{"formula": "AlGa₁₂Y₃", "sg": "P4/mmm, tetragonal", "xc": "r2SCAN", "permittivity at 633 nm (ε1)": -27, "permittivity at 633 nm (ε2)": 32}
{"formula": "Sn₂Pb₂S₃Te", "sg": "Pmm2, orthorhombic", "case": "-2.4% [100] uniaxial strain", "xc": "PET-OMat-S (machine-learned potential)", "volume [Å³ per atom]": 28}
{"formula": "manganochromite (manganese(II) chromite)", "xc": "r2SCAN+U", "vibrational free energy (50 K) [meV/atom]": 74, "vibrational free energy (100 K) [meV/atom]": 73, "vibrational free energy (200 K) [meV/atom]": 67, "vibrational free energy (298 K) [meV/atom]": 55, "vibrational free energy (600 K) [meV/atom]": -18, "vibrational free energy (1000 K) [meV/atom]": -169}
{"formula": "KCdSb", "sg": "P4/nmm", "case": "In on Cd's site, in the growth that favours it most", "xc": "r2SCAN+rVV10 with HSE06 band edges", "remark": "further charges may be stable", "formation energy with Fermi level in mid gap [eV]": 0.11}
{"formula": "Ir₃Os₃Cr₂", "sg": "Pm, monoclinic", "xc": "r2SCAN", "states at the Fermi level per eV per atom of its element (Cr 3d)": 0.71, "states at the Fermi level per eV per atom of its element (Os 5d)": 0.59, "states at the Fermi level per eV per atom of its element (Ir 5d)": 0.38}
{"formula": "YRuZn2", "sg": "I4/mmm", "case": "Al substituting for Zn, 1 in 16", "xc": "PBEsol", "density of states within about 0.4 eV of the Fermi level [states/eV per atom]": 0.388}
{"formula": "Sn₂MgCa₃", "sg": "Ibam, orthorhombic", "xc": "r2SCAN", "electron effective mass [electron masses]": 0.40}
{"formula": "InPdF₅", "sg": "C222₁, orthorhombic", "xc": "r2SCAN", "largest atomic moment [μB]": 1.39, "magnetisation [T]": 0.00, "lead of parallel spins over the best other order [meV per magnetic atom]": -43}
{"formula": "FeSi-type chromium monosilicide", "case": "neutral vacancy on the Cr sublattice (V_Cr), Cr-rich", "xc": "r2SCAN", "unrelaxed formation energy [eV]": 2.09, "change of net moment [μB]": -1.3}
{"formula": "PtInGe", "sg": "C2/m", "xc": "r2SCAN", "wavelength (dip in reflectance) [nm]": 480, "reflectance (dip in reflectance) [%]": 51}
{"formula": "Mg4InGa15", "sg": "P4/mmm", "xc": "r2SCAN", "absorption of a small sphere in water (400 to 700 nm) [μm²/μm³]": 3.3, "absorption of a small sphere in water (700 to 1350 nm) [μm²/μm³]": 0.77}
{"formula": "Al₂AsP", "sg": "I4̄2d, tetragonal", "xc": "r2SCAN", "refractive indices for light polarised (across c)": 2.789, "refractive indices for light polarised (along c)": 2.788}
{"formula": "strontium titanium trioxide (SrTiO₃)", "sg": "Imma, orthorhombic", "case": "Ti-site Ni (Ni_Ti)", "xc": "r2SCAN with HSE06 band edges", "remark": "further charges may be stable; By its imaginary polar vibration the perfect crystal would distort at 0 K, and these numbers are for the undistorted form", "transition level above valence band (0/-2) [eV]": 1.43, "transition level below conduction band (0/-2) [eV]": 1.95}
{"formula": "Ti₇C₆", "sg": "R3̄, rhombohedral", "case": "(022̄1) face", "xc": "r2SCAN", "work function [eV]": 3.0}
{"formula": "Ag3Mn3VS8", "sg": "R-3m", "xc": "HSE06", "theoretical gap of one spin [eV]": 2.42}
{"formula": "AcH₂(110) on top of MgAl₂O₄(110)", "xc": "r2SCAN+rVV10 with HSE06 band edges", "remark": "this method failed a lab check: a barrier's change between two metals on one substrate", "electron barrier [eV]": 2.03, "hole barrier [eV]": 5.24}
{"formula": "Sc(TeO3)F", "sg": "Pnna", "case": "Te on Sc's site, site 4d at 0.07 0.25 0.25, in the growth that favours it most", "xc": "r2SCAN with HSE06 band edges", "remark": "further charges may be stable", "formation energy with Fermi level in mid gap [eV]": 2.04}
{"formula": "Ni₆La₆P₁₇", "sg": "I4̄3m, cubic", "xc": "r2SCAN", "interband ε2 (3 eV)": 15, "interband ε2 (5 eV)": 11}
{"formula": "TiRe(111) on top of Ag₄SiO₄(101)", "xc": "r2SCAN+rVV10", "shortest distance across [Å]": 1.91, "interface dipole [eV]": -1.21}
{"formula": "La₂CCl₂", "sg": "P3̄m1, trigonal", "xc": "r2SCAN+D3(BJ)", "volume [Å³ per atom]": 26}
{"formula": "AlV₃", "sg": "P2₁/m, monoclinic", "xc": "r2SCAN", "states at the Fermi level [per eV per atom]": 0.80}
{"formula": "CrLaF₆", "sg": "Fm3̄m, cubic", "xc": "r2SCAN+U", "remark": "has imaginary modes", "most imaginary phonon frequency [cm-1]": -26, "highest phonon frequency [cm-1]": 645, "highest longitudinal phonon frequency at gamma [cm-1]": 633}
{"formula": "NiWP₂", "sg": "P6₃/mmc, hexagonal", "xc": "r2SCAN", "wavelength (dip in reflectance) [nm]": 740, "reflectance (dip in reflectance) [%]": 45}
{"formula": "PuYbGe₂O₇", "sg": "C2, monoclinic", "xc": "r2SCAN+U", "states at the Fermi level per eV per atom of its element (O 2p)": 0.031}